r2SCAN+rVV10 run on BaAuSn (Imm2), (110) face finished: E_vac − EF = 2.6 eV
r2SCAN run on Ti2Se3 (R-3), (10-10) surface, ending in Ti2Se3 over Ti2Se3 finished: E_vac − EF = 5.0 eV
N12 run on Ca2Ir2Al3 (C2/m), (001) face, t_film = 12.8 Å finished: E_vac − EF = 3.4 eV
r2SCAN run on HfTa3Ga2 (Fmm2), (110) surface finished: E_vac − EF = 4.0 eV